{"formula": "C12H16Br2CuN4O4", "sg": "P21/c", "xc": "r2SCAN+rVV10", "ΔE_hull [meV atom⁻¹]": 173, "crystal binding energy relative to isolated atoms [eV atom⁻¹]": 4.66, "density ρ [g cm⁻³]": 2.05}
{"formula": "orthorhombic La3AsO7", "sg": "No. 63", "xc": "DFT-r2SCAN", "ΔE_hull [meV atom⁻¹]": 127, "crystal binding energy relative to isolated atoms [eV atom⁻¹]": 6.14, "density ρ [g cm⁻³]": 6.28}
{"formula": "monoclinic Li3BiI6", "sg": "No. 5", "xc": "r2SCAN+rVV10", "ΔE_hull [meV atom⁻¹]": 8, "crystal binding energy relative to isolated atoms [eV atom⁻¹]": 2.64, "density ρ [g cm⁻³]": 4.94, "ΔEf with SOC [eV atom⁻¹]": -0.980}
{"formula": "PtTe2F", "sg": "C2/m", "xc": "r2SCAN+rVV10", "ΔE_hull [meV atom⁻¹]": 94, "crystal binding energy relative to isolated atoms [eV atom⁻¹]": 3.91, "density ρ [g cm⁻³]": 8.63, "ΔEf with SOC [eV atom⁻¹]": -0.887}
{"formula": "monoclinic K3NaNp2S6", "sg": "No. 12", "xc": "r2SCAN+rVV10", "ΔE_hull [meV atom⁻¹]": 0.0, "crystal binding energy relative to isolated atoms [eV atom⁻¹]": 4.45, "density ρ [g cm⁻³]": 4.28, "ΔEf with SOC [eV atom⁻¹]": -1.744}
{"formula": "triclinic Hg3Sb2At2", "sg": "No. 2", "xc": "r2SCAN+rVV10", "ΔE_hull [meV atom⁻¹]": 19, "density ρ [g cm⁻³]": 8.72, "ΔEf with SOC [eV atom⁻¹]": -0.083}
{"formula": "tetragonal CaSiAs2", "sg": "No. 122", "xc": "DFT-r2SCAN", "ΔE_hull [meV atom⁻¹]": 73, "crystal binding energy relative to isolated atoms [eV atom⁻¹]": 3.82, "density ρ [g cm⁻³]": 3.75}
{"formula": "triclinic Gd2CoPo2O6(SO4)2", "sg": "No. 2", "xc": "r2SCAN+U", "ΔE_hull [meV atom⁻¹]": 0.0, "density ρ [g cm⁻³]": 6.20, "ΔEf with SOC [eV atom⁻¹]": -2.030}
{"formula": "monoclinic (N2H6)(H2PO4)2", "sg": "No. 14", "xc": "r2SCAN+rVV10", "ΔE_hull [meV atom⁻¹]": 63, "crystal binding energy relative to isolated atoms [eV atom⁻¹]": 4.14, "density ρ [g cm⁻³]": 2.09}
{"formula": "tetragonal LiTlNiF6", "sg": "No. 102", "xc": "r2SCAN+U", "ΔE_hull [meV atom⁻¹]": 27, "density ρ [g cm⁻³]": 5.75, "ΔEf with SOC [eV atom⁻¹]": -2.356}
{"formula": "monoclinic Ca2GaGeP", "sg": "No. 11", "xc": "r2SCAN+rVV10", "ΔE_hull [meV atom⁻¹]": 70, "crystal binding energy relative to isolated atoms [eV atom⁻¹]": 3.86, "density ρ [g cm⁻³]": 3.42}
{"formula": "rhombohedral Si3H", "sg": "No. 166", "xc": "r2SCAN+rVV10", "ΔE_hull [meV atom⁻¹]": 37, "crystal binding energy relative to isolated atoms [eV atom⁻¹]": 4.16, "density ρ [g cm⁻³]": 1.98}
{"formula": "monoclinic CsBiMgTe3", "sg": "No. 11", "xc": "r2SCAN+rVV10", "ΔE_hull [meV atom⁻¹]": 13, "crystal binding energy relative to isolated atoms [eV atom⁻¹]": 2.96, "density ρ [g cm⁻³]": 5.20, "ΔEf with SOC [eV atom⁻¹]": -0.804}
{"formula": "monoclinic Cs2SiS3", "sg": "No. 12", "xc": "r2SCAN+rVV10", "ΔE_hull [meV atom⁻¹]": 0.0, "crystal binding energy relative to isolated atoms [eV atom⁻¹]": 3.96, "density ρ [g cm⁻³]": 3.32}
{"formula": "beta-tellurium dioxide", "sg": "No. 61", "xc": "r2SCAN+rVV10", "ΔE_hull [meV atom⁻¹]": 9, "crystal binding energy relative to isolated atoms [eV atom⁻¹]": 3.85, "density ρ [g cm⁻³]": 5.78, "ΔEf with SOC [eV atom⁻¹]": -1.093, "experiment": "density = 5.91 g/cm³ (orthorhombic, 273 K), formation enthalpy = -325.3 kJ/mol, or -1.1238 eV/atom (tellurite, 298.15 K); TeO2 (P41212): cohesive energy = 3.57 eV per atom (heats of formation)"}
{"formula": "tetragonal KPuSe4", "sg": "No. 125", "xc": "r2SCAN+rVV10", "ΔE_hull [meV atom⁻¹]": 6, "crystal binding energy relative to isolated atoms [eV atom⁻¹]": 3.82, "density ρ [g cm⁻³]": 6.10, "ΔEf with SOC [eV atom⁻¹]": -1.233}